Calculated properties

tetragonal Co4Al (I4/m, no. 87)
functional: DFT-r2SCAN
conventional cell volume (Z = 2): 113.5 Å³
volume per atom: 11.35 Å³

orthorhombic Th2Tc2Ga (Immm, no. 71)
functional: DFT-r2SCAN
unit-cell volume (10 atoms): 220.4 Å³

rhombohedral Ta3Mo3Pt2 (R32, no. 155)
functional: DFT-r2SCAN
volume of the unit cell (hexagonal axes): 392.5 Å³
number of atoms in the cell: 24

BeCd3Te4 (R3m)
functional: DFT-PBEsol
cell volume (hexagonal axes, Z = 3): 745.7 Å³

Mg5S3SeTe (R3m)
functional: DFT-PBEsol
cell volume V (hexagonal axes, 30 atoms): 755.0 Å³
volume per atom: 25.17 Å³

2H-InAs
functional: DFT (LDA)
volume of the unit cell (Z = 2): 109.9 Å³

hexagonal NaBeP (P6_3/mmc, no. 194)
functional: r2SCAN+rVV10
unit cell volume: 101.3 Å³
number of formula units Z: 2

tetragonal CaMg4GeSi2 (P4/mmm, no. 123)
functional: DFT-r2SCAN
unit-cell volume: 171.8 Å³
number of atoms in the cell: 8

hexagonal IrCo3 (P-6m2, no. 187)
functional: PET-OMat-S (machine-learned potential)
unit cell volume: 48.31 Å³
number of atoms in the cell: 4

In2Ga5P3As4 (R3m)
functional: DFT-HSE06
volume of the conventional unit cell (hexagonal axes): 980.4 Å³
number of atoms in the cell: 42

PdS (P42/mmc)
functional: DFT-r2SCAN
volume of the unit cell (4 atoms): 75.40 Å³

trigonal Ga2PSb (P3m1, no. 156)
functional: DFT-PBE
unit-cell volume: 101.0 Å³
number of formula units Z: 1